When Ge2 Hf3 (P4/mbm) is calculated with optB86b-vdW, the volume of the unit cell (Z = 2) is 185.7 Å³ and the volume per atom is 18.57 Å³. When VNbO4 (Pmma) is calculated with CHGNet 0.3.0 (machine-learned potential) (remark: doubtful: it relaxed to a cell whose proportions differ from the given one's by over 8%), the cell volume V is 229.0 Å³, the number of formula units Z is 2 and the volume per atom is 19.08 Å³. We ran r2SCAN meta-GGA on Ba2SnMo2N4 (P4/mnc) and found that its conventional cell volume (Z = 4) is 668.9 Å³. We ran r2SCAN meta-GGA on Co2 Sc2 Sn1 (P4/mbm) and found that its unit cell volume is 172.3 Å³ and its number of formula units Z is 2.